DFT results

[DFT (r2SCAN)] CaSr2BaTe4 (Cmmm, No. 65): cell volume V = 605.4 Å³, number of formula units Z = 2, volume per atom = 37.84 Å³
[DFT (r2SCAN)] Nb6In5NiO24 (P-1, No. 2): cell volume V (Z = 2) = 856.1 Å³, volume per atom = 11.89 Å³
[DFT (r2SCAN)] IrRuHf2 (Fm-3m, No. 225) (remark: doubtful): cell volume V (16 atoms) = 273.4 Å³
[mBEEF] NaBeP (P4/nmm): cell volume V (Z = 2) = 91.99 Å³, volume per atom = 15.33 Å³
[HISS] MnY2Zn3 (P4/mmm, No. 123) (remark: doubtful): cell volume V (Z = 1) = 124.1 Å³
[DFT-PBE] A15 GaMo3 (Pm-3n, No. 223): cell volume V = 122.3 Å³, number of formula units Z = 2
[SevenNet-0 (machine-learned potential)] Cu4Pt3 (I4/mmm, No. 139): cell volume V (Z = 2) = 188.2 Å³
[DFT (LDA)] Al4AsO3 (I4/mmm, No. 139): cell volume V (Z = 2) = 206.7 Å³